Simulation summary

Calculations on Ni3Co2Pt [Pm] with HSE (remark: another spin order may be lower) yield a total magnetic moment of 6.93 μB per formula unit.